Compound  Space group  Functional  Conventional cell volume [Å³]  Number of atoms in the cell
MnPtAl  P6$_3$/mmc, #194  BEEF-vdW  90.57  6